Calculated properties

Calculations on Sc2AlN3 in Cmcm, #63 with GGA-PBEsol yield an E_f of -1.72 eV atom⁻¹.
With r2SCANh, we obtain for Li2VO3 in C2/m, #12 an E_f of -2.57 eV atom⁻¹.
With rVV10, we obtain for C2BiO3 in C2/m an E_f of -0.97 eV atom⁻¹.
Calculations on Gd3RbNa2S6 in C2/m with SevenNet-l3i5 (machine-learned potential) yield an E_f of -1.83 eV atom⁻¹.